{"formula": "amorphous Ti55N19Zr14Y12", "xc": "r2SCAN", "remark": "a learned potential made the glass; some cells are partly ordered; not converged", "thermopower at room temperature [μV K⁻¹]": 1.3}